Q: What does SCAN+rVV10 give for BeMg3Te4 (Cm, no. 8)?
A: The cell volume V (Z = 2) is 485.6 Å³.